Simulation summary

Crystal; Symmetry; Functional; Result
BaCaGa; I4mm; r2SCAN; "NN Ca–Ga separation 3.15 Å; NN Ba–Ga separation 3.50 Å"
Rh2HfGa; P4/mmm, no. 123; r2SCAN; "NN Rh–Ga separation 2.73 Å; NN Rh–Hf separation 2.73 Å"
Ta4Mo3Cr; P4/mmm, no. 123; r2SCAN; "NN Ta–Cr separation 2.73 Å; NN Ta–Mo separation 2.77 Å"
ZnMnRuO6; P4_2nm, no. 102; r2SCAN+U; "NN Mn–O separation 1.87 Å; NN Ru–O separation 1.89 Å; NN Zn–O separation 2.00 Å"
PdPtCuGa; Pmmm, no. 47; r2SCAN; "NN Pd–Cu separation 2.64 Å; NN Pt–Ga separation 2.64 Å"
SrHfS3; R-3, no. 148; r2SCAN+rVV10; "NN Hf–S separation 2.52 Å; NN Sr–S separation 2.91 Å"
Fr2Tl3Cl5; C2/m, no. 12; r2SCAN+rVV10; "NN Tl–Cl separation 3.08 Å; NN Fr–Cl separation 3.53 Å"
ZrZnIn2; P4/mmm, no. 123; r2SCAN; "NN Zn–In separation 3.04 Å; NN Zr–In separation 3.04 Å"